{"compound": "rhombohedral S3Se2Zn5", "space_group": "R3m", "method": "PET-OMat-S (machine-learned potential)", "unit cell volume (hexagonal axes) [Å³]": 646.4, "number of formula units Z": 3, "volume per atom [Å³]": 21.55}
{"compound": "tetragonal MgP2SZn3", "space_group": "P4/mmm", "method": "PET-MAD-S 1.6 (machine-learned potential)", "unit cell volume (7 atoms) [Å³]": 131.4}
{"compound": "CsCl-type CoSi", "space_group": "Pm-3m", "method": "PBEsol", "unit cell volume [Å³]": 20.86, "number of atoms in the cell": 2}
{"compound": "tetragonal Ir2Rh", "space_group": "I4/mmm", "method": "PBEsol", "unit cell volume (Z = 2) [Å³]": 83.35}